Simulation summary

r²SCAN predicts that the barium niobium oxide Ba5Nb2O10 in Cmc2_1 has a unit cell volume (68 atoms) of 1166 Å³ and a volume per atom of 17.15 Å³. GGA-PBEsol gives the rubidium cesium yttrium selenide RbCsY2Se4 in P-6m2 a unit cell volume of 243.1 Å³ and a number of formula units Z of 1. HSE06 gives the Cu-Al compound Cu4Al in Cmmm a unit cell volume (Z = 2) of 141.7 Å³. r2SCAN+rVV10 predicts that INZr in I-4m2 has a unit cell volume of 290.2 Å³ and a number of atoms in the cell of 12. r²SCAN predicts that Rb3AgSe2 in R-3c has a unit cell volume (hexagonal axes) of 1430 Å³ and a number of atoms in the cell of 36. GGA-PBEsol predicts that the platinum zirconium oxide Pt3ZrO in Pm-3m has a unit cell volume of 77.27 Å³ and a number of formula units Z of 1. r²SCAN predicts that C4CoLiO4 in P-43m has a unit cell volume (Z = 1) of 171.6 Å³. r²SCAN predicts that the Ni-Pd-Cu compound Ni4Pd4Cu5 in I4/m has a unit cell volume (Z = 2) of 321.1 Å³. GGA-PBEsol gives the zinc titanium nitride ZnTiN2 in P3m1 a unit cell volume of 41.70 Å³ and a number of atoms in the cell of 4. PET-MAD-S 1.6+D3(BJ) (machine-learned potential) gives Cl2FLa in R3m a unit cell volume (hexagonal axes) of 278.4 Å³, a number of formula units Z of 3 and a volume per atom of 23.20 Å³. WC predicts that CN2Ta2W in P-6m2 has a unit cell volume of 64.04 Å³ and a number of atoms in the cell of 6. r2SCANh predicts that ordered K0.625Li0.375TiO5As in P1 has a unit cell volume (64 atoms) of 919.7 Å³. GGA-PBEsol gives the lithium rhodium scandium oxide Li2RhScO4 in P-3m1 a unit cell volume (8 atoms) of 95.97 Å³. r²SCAN gives the Mg-Ag-Zn-In compound Mg3Ag4Zn2In2 in P-3m1 a unit cell volume (Z = 1) of 206.0 Å³ and a volume per atom of 18.73 Å³. PBE+D3(BJ) predicts that InSb3Se2Te4 in Cm has a unit cell volume of 590.7 Å³ and a number of atoms in the cell of 20. GGA-PBEsol predicts that TaTi3C2Al2 in Pmm2 has a unit cell volume (Z = 1) of 115.5 Å³. PBE0 gives the actinium zirconium niobium oxide AcZrNbO6 in P-31c a unit cell volume of 269.5 Å³ and a number of formula units Z of 2. r2SCAN+rVV10 gives Heusler AlHfNi2 in Fm-3m a unit cell volume of 218.2 Å³ and a number of atoms in the cell of 16. r2SCAN+U gives CaMn4Si5O15 in P-1 a unit cell volume (50 atoms) of 590.0 Å³. r2SCAN+rVV10 gives the niobium sulfide NbS in Cm a unit cell volume (8 atoms) of 132.7 Å³ and a volume per atom of 16.59 Å³. r2SCAN+rVV10 predicts that the Ti-Cu compound TiCu2 in P4/nmm has a unit cell volume (6 atoms) of 79.15 Å³. optPBE-vdW gives Pt4Zn3Al in I4/mmm a unit cell volume (16 atoms) of 237.0 Å³ and a volume per atom of 14.81 Å³. r2SCAN+rVV10 gives B2N3Sb in P6_3/m a unit cell volume (12 atoms) of 136.3 Å³. SevenNet-0 (machine-learned potential) gives AlGaGeLaPd in C2 a unit cell volume of 201.5 Å³ and a number of atoms in the cell of 10.